First-principles data

[r²SCAN+rVV10 shifted to the HSE06 gap] In2GeS (I-42d, No. 122): long-wavelength index of refraction = 3.34, optical permittivity ε_opt = 11.2, real part of the complex refractive index at 589 nm = 4.08, long-wavelength birefringence = 0.181, Δn(589 nm) = 0.409, direct-transition absorption onset at α = 1 × 10⁴ cm⁻¹ = 0.79 eV
[r²SCAN+rVV10 shifted to the HSE06 gap] Nb2SiTe4 (P21/c, No. 14): long-wavelength index of refraction = 4.10, optical permittivity ε_opt = 16.8, real part of the complex refractive index at 589 nm = 4.31, long-wavelength birefringence = 1.084, Δn(589 nm) = 0.798, direct-transition absorption onset at α = 1 × 10⁴ cm⁻¹ = 0.64 eV
[r²SCAN shifted to the HSE06 gap] CsSnF3 (Pnma, No. 62): long-wavelength index of refraction = 1.66, optical permittivity ε_opt = 2.77, real part of the complex refractive index at 589 nm = 1.70, long-wavelength birefringence = 0.065, Δn(589 nm) = 0.081, constringence = 25